Au2(SeO3)2(SeO4) [#36], sulfur dopant on an oxygen site (SO), crystallographic site 8b, atomic coordinates (0.08, 0.04, 0.18) by r2SCAN+rVV10 with HSE06 band edges => number of unpaired electrons per defect of charge +1 1, number of unpaired electrons per defect of charge 0 0.00